Simulation summary

Al3Mo2Sr3 (Cmcm, no. 63)
functional: r²SCAN
volume of the unit cell: 863.7 Å³
number of formula units Z: 4
volume per atom: 26.99 Å³

α-OSn (P4/nmm, no. 129)
functional: r²SCAN+D3(BJ)
unit cell volume: 68.87 Å³
number of formula units Z: 2